Computed values

DFT (r2SCAN) run on SrLa3O4Se3 [Amm2] finished: plasma frequency = 2.97 eV, rms Fermi velocity = 6.75 ×10⁵ m/s, resistivity times mean free path = 43.9 ×10⁻¹⁶ Ω m², lowest plasma frequency = 0.17 eV, highest plasma frequency = 5.05 eV, resistivity times mean free path along best axis = 16.6 ×10⁻¹⁶ Ω m²